[HSE06] LaCuSi [P6₃/mmc], uniaxially strained by -4.5% along [11-20]: minimum optical phonon frequency ω_min at the Γ point (imaginary modes negative) = 76.47 cm-1
[PBEsol] tantalum digermanide (TaGe₂) [P6₄22], lattice fixed to that of TaSi₂: minimum optical phonon frequency ω_min at the Γ point (imaginary modes negative) = 85.77 cm-1
[PBEsol] HfTaNbIr [F-43m]: minimum optical phonon frequency ω_min at the Γ point (imaginary modes negative) = 144.8 cm-1, λ_ep = 0.396, electron mean free path at 300 K = 6.202 nm
[r²SCAN] AlBP2 [R3m]: minimum optical phonon frequency ω_min at the Γ point (imaginary modes negative) = 145.6 cm-1, direction-averaged lattice contribution to the thermal conductivity at 300 K = 61.79 W/m-K, lattice thermal conductivity perpendicular to the c axis at 300 K = 60.21 W/m-K, c-axis phonon thermal conductivity κ_ph at T = 300 K = 64.94 W/m-K, average κ_L at 300 K (isotopically pure) = 62.66 W/m-K
[HSE06] YNiGa [P63/mmc]: minimum optical phonon frequency ω_min at the Γ point (imaginary modes negative) = 79.52 cm-1
[rVV10] VSn3S5Se3 [Pm]: minimum optical phonon frequency ω_min at the Γ point (imaginary modes negative) = 33.42 cm-1
[r²SCAN] scandium tantalate (ScTaO₄) [C2/c]: minimum optical phonon frequency ω_min at the Γ point (imaginary modes negative) = 105.7 cm-1, average high-frequency dielectric constant = 4.878, orientationally averaged refractive index in the long-wavelength limit = 2.209
[HSE06] SrPtGe₃ [I4mm], P = 5 GPa: minimum optical phonon frequency ω_min at the Γ point (imaginary modes negative) = 98.07 cm-1